Crystal, Space group, Method, Unit cell volume [Å³], Number of formula units Z
LiCdI3, C2/m, r2SCAN+D3(BJ), 736.1, 4